Computed values

| crystal | symmetry | functional | result | observed |
|---|---|---|---|---|
| Rb$_{2}$Cu(SO$_{4}$)$_{2}$·6H$_{2}$O | No. 14 | r2SCAN shifted to the HSE06 gap | long-wavelength refractive index 1.47; ε$_{inf}$ 2.16; n(589 nm) 1.48; long-wavelength refractive-index anisotropy 0.008; birefringence Δn at 589 nm 0.008; constringence 98 | refractive index 1.4859 (single crystal, at 656 nm, least principal value), size of the birefringence 0.015 (monoclinic Tutton's salt, single crystal, at 589 nm) |
| NpScLaO$_{6}$ | No. 163 | r2SCAN shifted to the HSE06 gap | long-wavelength refractive index 2.03; ε$_{inf}$ 4.11; n(589 nm) 2.08; long-wavelength refractive-index anisotropy 0.122; birefringence Δn at 589 nm 0.133; constringence 30 | - |
| AgRb$_{6}$Cl$_{5}$ | No. 12 | r2SCAN+rVV10 shifted to the HSE06 gap | long-wavelength refractive index 1.70; ε$_{inf}$ 2.88; n(589 nm) 1.78; long-wavelength refractive-index anisotropy 0.002; birefringence Δn at 589 nm 0.005; constringence 8.9 | - |
| C$_{6}$H$_{6}$ClN$_{3}$O$_{2}$ | No. 7 | r2SCAN+rVV10 shifted to the HSE06 gap | long-wavelength refractive index 1.78; ε$_{inf}$ 3.17; n(589 nm) 1.83; long-wavelength refractive-index anisotropy 0.453; birefringence Δn at 589 nm 0.510; constringence 22 | - |
| V$_{2}$PaTl$_{3}$Te$_{6}$ | No. 12 | r2SCAN+rVV10 shifted to the HSE06 gap | long-wavelength refractive index 3.28; ε$_{inf}$ 10.8; n(589 nm) 3.60; long-wavelength refractive-index anisotropy 0.017; birefringence Δn at 589 nm 0.124; photon energy hν at the 1 per micron onset of direct absorption 1.59 eV | - |
| Sn2O(SO4) | P-421c | r2SCAN shifted to the HSE06 gap | long-wavelength refractive index 1.89; ε$_{inf}$ 3.59; n(589 nm) 1.95; long-wavelength refractive-index anisotropy 0.008; birefringence Δn at 589 nm 0.011; constringence 25 | - |
| Co$_{3}$PbCs$_{2}$F$_{12}$ | No. 2 | r2SCAN+U shifted to the HSE06 gap | long-wavelength refractive index 1.68; ε$_{inf}$ 2.81; n(589 nm) 1.72; long-wavelength refractive-index anisotropy 0.088; birefringence Δn at 589 nm 0.240; photon energy hν at the 1 per micron onset of direct absorption 1.47 eV | - |
| CrZnP$_{2}$O$_{7}$ | No. 2 | r2SCAN+U shifted to the HSE06 gap | long-wavelength refractive index 1.69; ε$_{inf}$ 2.87; n(589 nm) 1.71; long-wavelength refractive-index anisotropy 0.038; birefringence Δn at 589 nm 0.038; constringence 56 | - |